Calculated properties

r²SCAN+rVV10 predicts that Ba2PdGa (R3m) has a Ba-5d N(EF) per eV per Ba atom of 0.71, a Pd-4d N(EF) per eV per Pd atom of 0.20, a Ga-4s N(EF) per eV per Ga atom of 0.052 and a Ga-4p N(EF) per eV per Ga atom of 0.77.
r²SCAN+rVV10 predicts that tetragonal Ba2NiBiN (P4/mmm, No. 123) has a Ba-5d N(EF) per eV per Ba atom of 0.16, a Ni-3d N(EF) per eV per Ni atom of 0.61, a Bi-6s N(EF) per eV per Bi atom of 0.011, a Bi-6p N(EF) per eV per Bi atom of 0.25 and a N-2p N(EF) per eV per N atom of 0.37.
DFT (r2SCAN) gives tetragonal Pr6Fe13Pb (I4/mcm, No. 140) a Pr-5d N(EF) per eV per Pr atom of 0.80, a Fe-3d N(EF) per eV per Fe atom of 0.48, a Pb-6s N(EF) per eV per Pb atom of 0.026 and a Pb-6p N(EF) per eV per Pb atom of 0.29.
DFT (r2SCAN) predicts that Zr5Ir3 (P63/mcm) has a Zr-4d N(EF) per eV per Zr atom of 0.94 and an Ir-5d N(EF) per eV per Ir atom of 0.23.
DFT (r2SCAN) predicts that tetragonal La2Ir4GaGe3 (P-4m2, No. 115) has a Ge-4p N(EF) per eV per Ge atom of 0.41.
DFT (r2SCAN) predicts that Hf3Ti4TaN8 (R-3m) has a Hf-5d N(EF) per eV per Hf atom of 0.31, a Ti-3d N(EF) per eV per Ti atom of 0.93, a Ta-5d N(EF) per eV per Ta atom of 0.60 and a N-2p N(EF) per eV per N atom of 0.11.
DFT (r2SCAN) predicts that monoclinic Y3Cu4Al2 (C2/m, No. 12) has an Y-4d N(EF) per eV per Y atom of 0.92, a Cu-3d N(EF) per eV per Cu atom of 0.11 and an Al-3p N(EF) per eV per Al atom of 0.72.
DFT (r2SCAN) gives TiTaMn2 (Fm-3m) a Ti-3d N(EF) per eV per Ti atom of 0.26, a Ta-5d N(EF) per eV per Ta atom of 0.20 and a Mn-3d N(EF) per eV per Mn atom of 0.59.
DFT (r2SCAN) gives Rh6Pt (C2/m) a Rh-4d N(EF) per eV per Rh atom of 1.32 and a Pt-5d N(EF) per eV per Pt atom of 0.88.
DFT (r2SCAN) gives cubic La12Fe6Sb (Im-3, No. 204) a La-5d N(EF) per eV per La atom of 0.88, a La-4f N(EF) per eV per La atom of 0.096, a Fe-3d N(EF) per eV per Fe atom of 0.64, a Sb-5s N(EF) per eV per Sb atom of 0.036 and a Sb-5p N(EF) per eV per Sb atom of 0.19.
DFT (r2SCAN) predicts that Mn2CoNi (P4/mmm) has a Mn-3d N(EF) per eV per Mn atom of 0.38, a Co-3d N(EF) per eV per Co atom of 0.77 and a Ni-3d N(EF) per eV per Ni atom of 0.14.
DFT (r2SCAN) predicts that sigma-Ta2Al has a Ta-5d N(EF) per eV per Ta atom of 0.62 and an Al-3p N(EF) per eV per Al atom of 0.13.
DFT (r2SCAN) gives A15 V3Au a V-3d N(EF) per eV per V atom of 1.44 and an Au-5d N(EF) per eV per Au atom of 0.22.
DFT (r2SCAN) predicts that Y2PdSi2 (C2/m) has an Y-4d N(EF) per eV per Y atom of 0.55, a Pd-4d N(EF) per eV per Pd atom of 0.21 and a Si-3p N(EF) per eV per Si atom of 0.24.
DFT (r2SCAN) predicts that AuCu3-type PuPb3 has a Pu-6d N(EF) per eV per Pu atom of 0.39, a Pu-5f N(EF) per eV per Pu atom of 3.02, a Pb-6s N(EF) per eV per Pb atom of 0.043 and a Pb-6p N(EF) per eV per Pb atom of 0.37.
DFT (r2SCAN) gives tetragonal Hf4PtAl (I422, No. 97) a Hf-5d N(EF) per eV per Hf atom of 1.09, a Pt-5d N(EF) per eV per Pt atom of 0.25 and an Al-3p N(EF) per eV per Al atom of 0.32.
DFT (r2SCAN) gives monoclinic RhInSn3 (C2/m, No. 12) a Rh-4d N(EF) per eV per Rh atom of 0.25, an In-5s N(EF) per eV per In atom of 0.059, an In-5p N(EF) per eV per In atom of 0.22, a Sn-5s N(EF) per eV per Sn atom of 0.053 and a Sn-5p N(EF) per eV per Sn atom of 0.30.
DFT (r2SCAN) predicts that orthorhombic LaPtAu (Pmma, No. 51) has a La-5d N(EF) per eV per La atom of 0.55, a La-4f N(EF) per eV per La atom of 0.057, a Pt-5d N(EF) per eV per Pt atom of 0.14 and an Au-5d N(EF) per eV per Au atom of 0.060.
DFT (r2SCAN) gives orthorhombic YRhSn (Pnma, No. 62) an Y-4d N(EF) per eV per Y atom of 0.50, a Rh-4d N(EF) per eV per Rh atom of 0.41, a Sn-5s N(EF) per eV per Sn atom of 0.033 and a Sn-5p N(EF) per eV per Sn atom of 0.46.
DFT (r2SCAN) gives hexagonal YIrP (P63/mmc, No. 194) an Y-4d N(EF) per eV per Y atom of 0.61, an Ir-5d N(EF) per eV per Ir atom of 0.56 and a P-3p N(EF) per eV per P atom of 0.34.
DFT (r2SCAN) gives orthorhombic Zr3AsN (Cmcm, No. 63) a Zr-4d N(EF) per eV per Zr atom of 0.43, an As-4s N(EF) per eV per As atom of 0.008, an As-4p N(EF) per eV per As atom of 0.074 and a N-2p N(EF) per eV per N atom of 0.057.
DFT (r2SCAN) predicts that NiHfON (P21/m) has a Ni-3d N(EF) per eV per Ni atom of 0.61, a Hf-5d N(EF) per eV per Hf atom of 0.092, an O-2p N(EF) per eV per O atom of 0.024 and a N-2p N(EF) per eV per N atom of 0.21.
DFT (r2SCAN) gives orthorhombic TiNb14Cr (Cmmm, No. 65) a Ti-3d N(EF) per eV per Ti atom of 1.21, a Nb-4d N(EF) per eV per Nb atom of 1.01 and a Cr-3d N(EF) per eV per Cr atom of 0.79.
DFT (r2SCAN) gives SrCu8As4 (I4/m) a Sr-4d N(EF) per eV per Sr atom of 0.18, a Cu-3d N(EF) per eV per Cu atom of 0.14, an As-4s N(EF) per eV per As atom of 0.019 and an As-4p N(EF) per eV per As atom of 0.46.
DFT (r2SCAN) predicts that orthorhombic AgAu4Ge (Amm2, No. 38) has an Ag-4d N(EF) per eV per Ag atom of 0.041, an Au-5d N(EF) per eV per Au atom of 0.079, a Ge-4s N(EF) per eV per Ge atom of 0.086 and a Ge-4p N(EF) per eV per Ge atom of 0.38.
DFT (r2SCAN) gives cubic TcTeS (F-43m, No. 216) a Tc-4d N(EF) per eV per Tc atom of 0.039, a Te-5s N(EF) per eV per Te atom of 0.005, a Te-5p N(EF) per eV per Te atom of 0.028 and a S-3p N(EF) per eV per S atom of 0.007.
DFT (r2SCAN) gives η-W6Ni6C a W-5d N(EF) per eV per W atom of 0.73, a Ni-3d N(EF) per eV per Ni atom of 0.91 and a C-2p N(EF) per eV per C atom of 0.082.
DFT (r2SCAN) predicts that Zr3RhAl3Ge2 (P-62m) has a Zr-4d N(EF) per eV per Zr atom of 1.22, a Rh-4d N(EF) per eV per Rh atom of 0.43, an Al-3p N(EF) per eV per Al atom of 0.19, a Ge-4s N(EF) per eV per Ge atom of 0.008 and a Ge-4p N(EF) per eV per Ge atom of 0.12.
DFT (r2SCAN) gives orthorhombic Ba3Hg10In (Immm, No. 71) a Ba-5d N(EF) per eV per Ba atom of 0.82, a Hg-5d N(EF) per eV per Hg atom of 0.010, an In-5s N(EF) per eV per In atom of 0.078 and an In-5p N(EF) per eV per In atom of 0.58.
DFT (r2SCAN) gives Mg2IrGe2 (C2/m) an Ir-5d N(EF) per eV per Ir atom of 0.34, a Ge-4s N(EF) per eV per Ge atom of 0.031 and a Ge-4p N(EF) per eV per Ge atom of 0.36.
DFT (r2SCAN) predicts that tetragonal Sc2WIr5B2 (P4/mbm, No. 127) has a Sc-3d N(EF) per eV per Sc atom of 0.28, a W-5d N(EF) per eV per W atom of 1.35, an Ir-5d N(EF) per eV per Ir atom of 0.40 and a B-2p N(EF) per eV per B atom of 0.27.
DFT (r2SCAN) gives hexagonal DyMnGa (P-62m, No. 189) a Dy-5d N(EF) per eV per Dy atom of 0.46, a Mn-3d N(EF) per eV per Mn atom of 0.42, a Ga-4s N(EF) per eV per Ga atom of 0.009 and a Ga-4p N(EF) per eV per Ga atom of 0.24.